First-principles data

- Ruddlesden-Popper SrLa2Al2O7, Zr at the La position: HSE06 (remark: further charges may be stable) (1+/0) thermodynamic transition level above the valence band edge 4.35 eV, (1+/0) thermodynamic transition level below the conduction band edge 0.02 eV
- Pb4SSe2Te (C2/m), -0.75% biaxial strain in the (001) plane: r2SCAN effective mass of electrons 0.16 mₑ
- chalcopyrite ZnGeAs2 (I-42d): r2SCAN density ρ 5.31 g/cm³, cohesive energy 3.00 eV per atom; vs measured: density 5.29 g/cm³ (298 K, pycnometry)
- Sc2ZrB6 (P6/mmm): r2SCAN plasma energy ħω_p 4.89 eV, Fermi velocity v_F (rms) 6.07 ×10⁵ m/s, ρλ 13.0 ×10⁻¹⁶ Ω m², minimum plasma frequency 4.16 eV, largest principal plasma frequency 5.21 eV, resistivity × MFP along the best axis 11.2 ×10⁻¹⁶ Ω m²